RbBiNiBr₆ (rubidium bismuth nickel bromide) in P312 by r2SCAN+U+rVV10 => 300 K effective density of valence-band states NV 1.1e+21 cm⁻³, valence-band separation Ev1 − Ev2 within the VBM spin channel 0.19 eV, separation of the valence-band edges of the two spin channels 0.04 eV
KAuH₃ (potassium gold hydride) in I4/mmm by r2SCAN => electron effective mass m* 0.33 m₀
intermetallic FeAuAl₂ in P4/mmm by r2SCAN => AFM–PM transition temperature TN 665 K, mean-field transition temperature TMF 916 K, Curie–Weiss temperature -930 K, spin-wave bandwidth 459 meV
Ba2Cu2Te4O11Br2 in P-1 by r2SCAN+U => magnitude of the Cu spin magnetic moment with spin-orbit coupling 0.70 μ_B
CaZrGe2O7 in C2, holes by HSE06+SOC => thermopower at room temperature for a doping level of 1e+18 cm⁻³ 677 uV/K, thermopower at room temperature for a doping level of 1e+19 cm⁻³ 479 uV/K, thermopower at room temperature for a doping level of 1e+20 cm⁻³ 287 uV/K, thermopower at room temperature for a doping level of 1e+21 cm⁻³ 130 uV/K
intermetallic Yb₂Au₃Sn₂ in R3̄m by r2SCAN => λ_dip (reflectance) 670 nm, reflectance at the dip 56 %
CaHfTi2O7 in P-1, Ti vacancy, site 2i at 0.08 0.48 0.25 by r2SCAN with HSE06 band edges => E_ZPL (electron capture, initial charge 0) 2.73 eV, reorganization energy for electron capture by the q = 0 defect 1.23 eV, average phonon energy for electron capture in charge state 0 62 meV, lower limit of the Huang-Rhys parameter for electron capture at q = 0 19.7, classical barrier for nonradiative electron capture in the 0 charge state 0.46 eV, luminescence band maximum for radiative capture of an electron by the defect with charge 0 1.50 eV
CePtAl2 in Cmcm by r2SCAN => maximum ρλ over the transport axes 30.3 ×10⁻¹⁶ Ω m²